Calculated properties

## Ag3Au [Pnma]
hybrid DFT (HSE06) results
N(E) within ~0.4 eV of EF: 0.218 states/eV per atom

## K2B2Se7 [C2/c], at 300 K
r²SCAN+rVV10 results
median velocity of phonons carrying heat along the best-conducting direction: 1.4 km/s
median lifetime of phonons carrying heat along the best-conducting direction: 11 ps